Calculated properties

Compound & Symmetry & Theory & Result \\
\hline
Chevrel phase LiMo6Se8 & - & r2SCAN meta-GGA & unit cell volume (hexagonal axes, 45 atoms) 941.0 Å³ \\
monoclinic discandium trisulfide (Sc2S3) & C2/m, monoclinic & r2SCAN meta-GGA & unit cell volume 427.2 Å³; number of formula units Z 4; volume per atom 21.36 Å³ \\
tetragonal NiCoGa2 & P4/mmm, tetragonal & PET-OMat-S (machine-learned potential) & cell volume (Z = 1) 48.75 Å³; volume per atom 12.19 Å³ \\
elpasolite dicesium sodium yttrium hexachloride & - & r2SCAN+rVV10 & volume of the conventional unit cell 1205 Å³; number of formula units Z 4 \\
trigonal Sb2GaP2As & P3m1, trigonal & MACE-MPA-0 (machine-learned potential) & cell volume V (6 atoms) 179.1 Å³ \\
K2ThSnSe4 & P2/m & GGA-PBEsol & unit cell volume 242.8 Å³; number of atoms in the cell 8 \\
monoclinic AgH4C2N3O2 & P21/c, monoclinic & rVV10 & unit cell volume 525.3 Å³; number of atoms in the cell 48 \\
tetragonal LiCuBi2O2S2 & P-4m2, tetragonal & DFT-LDA & volume of the conventional unit cell 124.6 Å³; number of formula units Z 1; volume per atom 15.58 Å³ \\
hexagonal ScZr2N3 & P63mc, hexagonal & GGA-PBEsol & volume of the unit cell 138.8 Å³; number of formula units Z 2 \\
FeIr4 & R-3m & HSE03 & unit cell volume (hexagonal axes, 15 atoms) 207.6 Å³; volume per atom 13.84 Å³ \\
tetragonal InGa2Se4 & P-42m, tetragonal & r2SCAN meta-GGA & unit cell volume (7 atoms) 194.9 Å³ \\
half-Heusler TiNiSi & - & GGA-PBEsol & unit cell volume 167.9 Å³; number of atoms in the cell 12; volume per atom 13.99 Å³ \\
orthorhombic vanadium trifluoride oxide (VOF3) & Cmc21, orthorhombic & r2SCAN+rVV10 & unit cell volume (20 atoms) 240.2 Å³ \\
tetragonal Nb2MoNi & P4/mmm, tetragonal & r2SCAN+rVV10 & unit cell volume 61.63 Å³; number of atoms in the cell 4 \\
tetragonal AgIn2AsSe2 & I-4m2, tetragonal & r2SCAN meta-GGA & unit cell volume 339.0 Å³; number of formula units Z 2 \\
orthorhombic B3NAs2 & Imm2, orthorhombic & GFN1-xTB (tight binding) & unit-cell volume 126.3 Å³; number of formula units Z 2; volume per atom 10.52 Å³ \\
orthorhombic ZrSc5AlAs2 & Amm2, orthorhombic & HSE06 hybrid DFT & unit cell volume 375.1 Å³; number of formula units Z 2 \\
WMo2N3 & P-3m1 & r2SCAN meta-GGA & conventional cell volume (Z = 2) 120.6 Å³ \\
tetragonal SnGeO4 & I41/amd, tetragonal & PET-OMat-S+D3(BJ) (machine-learned potential) & unit cell volume 280.9 Å³; number of formula units Z 4 \\
monoclinic InCrSe3 & P21/m, monoclinic & r2SCAN+rVV10 & volume of the conventional unit cell 231.5 Å³; number of formula units Z 2 \\
AsSe & Fm-3m & DFT-LDA & conventional cell volume 163.7 Å³; number of atoms in the cell 8 \\
C9H9N3O6RbS2V & P-1 & r2SCAN+rVV10 & unit cell volume (62 atoms) 719.8 Å³ \\
rhombohedral TiRuO3 & R-3m, rhombohedral & PET-OMat-S (machine-learned potential) & unit-cell volume (hexagonal axes) 168.2 Å³; number of formula units Z 3 \\
alpha-argentic fluoride & - & r2SCAN meta-GGA & cell volume 167.2 Å³; number of formula units Z 4 \\
olivine-type Mg2SiSe4 & - & r2SCAN meta-GGA & unit cell volume 656.6 Å³; number of atoms in the cell 28 \\
hexagonal HfPd2 & P6/mmm, hexagonal & HISS & unit cell volume 51.23 Å³; number of atoms in the cell 3 \\
trigonal Tl2MgS2 & P-3m1, trigonal & r2SCAN+rVV10 & conventional cell volume 123.4 Å³; number of formula units Z 1 \\
trigonal Sr9Pb3N2 & P-3m1, trigonal & r2SCAN meta-GGA & unit cell volume 444.9 Å³; number of formula units Z 1 \\
2H-carborundum & - & DFT-LDA & cell volume V (Z = 2) 40.84 Å³ \\
tetragonal Sc3Pt2Au & P4/mmm, tetragonal & r2SCAN meta-GGA & volume of the conventional unit cell 109.6 Å³; number of formula units Z 1 \\
hexagonal dinickel silicide (Ni2Si) & P-62m, hexagonal & AM05 & unit cell volume 94.89 Å³; number of formula units Z 3 \\
monoclinic Ta3Ge4Si2 & C2, monoclinic & GGA-PBEsol & volume of the conventional unit cell (Z = 2) 276.3 Å³ \\